Computed values

When LaY5Mg4 intermetallic (space group P4/mmm, No. 123) is calculated with DFT-r2SCAN, the conventional cell volume is 293.7 Å³ and the number of atoms in the cell is 10.